DFT results

1. double perovskite Ba2MgMoO6: GGA-PBEsol unit cell volume (40 atoms) 525.0 Å³
2. AgAsS in Pnma: HSE06 hybrid DFT unit cell volume 284.0 Å³, number of atoms in the cell 12, volume per atom 23.67 Å³
3. CuZn4O5 in R3m: GGA-PBEsol unit cell volume (hexagonal axes) 351.1 Å³, number of atoms in the cell 30
4. Ba4CoTa10O30 in Imm2: r2SCAN+U unit cell volume 1209 Å³, number of atoms in the cell 90
5. Y5Ag2Si2 in Cmce: r2SCAN meta-GGA unit cell volume 883.1 Å³, number of formula units Z 4, volume per atom 24.53 Å³
6. CaPb4Se5 in I4/m: r2SCAN meta-GGA unit cell volume 578.9 Å³, number of atoms in the cell 20
7. HfTiTe6 in Pm: rev-vdW-DF2 unit cell volume 231.4 Å³, number of formula units Z 1
8. LaPd2 in P-62m: r2SCAN meta-GGA unit cell volume 193.2 Å³, number of formula units Z 3
9. LaOsIrSi2 in I-4m2: GGA-PBE unit cell volume 179.2 Å³, number of formula units Z 2, volume per atom 17.92 Å³
10. Cu2SiSe3 in Cmc21: PET-OMAD-S (machine-learned potential) unit cell volume 486.4 Å³, number of formula units Z 4
11. AuB in I4/mmm: TPSS unit cell volume 115.4 Å³, number of formula units Z 4
12. body-centered cubic Au: revPBE unit cell volume 36.62 Å³, number of atoms in the cell 2